Computed values

At the HSE06 level, Cs4AuIBrCl in P2/m (remark: doubtful: it includes the strain energy of another functional's geometry) shows a ΔE_mix vs. P2/m Cs4AuBr2Cl and P2/m Cs4AuI2Cl of -0.973 meV per atom.